Computed values

Task: estimate the hybrid DFT (HSE06) result for BaSrMgAs2 (Cm, #8) (remark: doubtful: it includes the strain energy of another functional's geometry).
Answer: ΔH_mix relative to Ba2MgAs2 (Cmc21) and Sr2MgAs2 (Cmc21) 7.452 meV atom⁻¹